Computed values

Within r2SCAN meta-GGA, La5Sn (Cmmm) is found to have a G-modulus of 18.5 GPa, a Young's modulus of elasticity of 46.9 GPa, a negative ratio of transverse to axial strain of 0.27, a mass per unit volume of 6.60 g/cm3, a bulk modulus −V(∂P/∂V) of 33.4 GPa and a universal elastic anisotropy index of 0.67.
Within r2SCAN + spin-orbit coupling, Ni8Sb (No. 139) is found to have a MAE/V of -0.56 MJ/m³, a magneto-crystalline anisotropy energy E_MCA of -0.045 meV per magnetic atom and a total spin magnetisation (μ₀M_spin) of 0.42 T.
Al0.875Ga0.125N/Al0.6875Ga0.3125N on AlN(0001) was studied in HSE06 + spin-orbit coupling (remark: this method failed a lab check: barrier for holes), where its valence band offset ΔEv (positive if lower in the second layer) equals -0.217 eV.
Within OFR2, CsCl-type CoSi (Pm-3m) (+4.5% shear strain between [001] and [110]) is found to have an electronic DOS in a window of about ±0.2 eV centered on the Fermi energy of 0.792 states/eV per atom, an average band velocity magnitude at EF of 2.352 10⁵ m/s, a spin polarization near the Fermi level of -67.48 %, a maximum local spin moment of 0.695 μ_B, an energy relative to the unstrained structure of 6.234 meV per atom and a σ_shear of 4.115 GPa.
RhAlF6 (No. 148) was studied in PET-OMAD-S (machine-learned potential), where its cell volume per atom equals 11.3 A^3/atom.
Within r2SCAN+rVV10, Ta2OTe4Br10 (No. 2) is found to have a bulk modulus K of 18 GPa.
CaCo3Pd4O12 (Im-3) was studied in HSE06 hybrid DFT, where its largest absolute integrated magnetization in any Co atomic sphere equals 2.42 μ_B.
Within r2SCAN meta-GGA, Cu2NiGeS4 (C2) is found to have a G-modulus of 36.2 GPa, a Young's modulus of elasticity of 94.8 GPa, a negative ratio of transverse to axial strain of 0.31, a mass per unit volume of 4.48 g/cm3, a bulk modulus −V(∂P/∂V) of 83.4 GPa and a universal elastic anisotropy index of 0.83.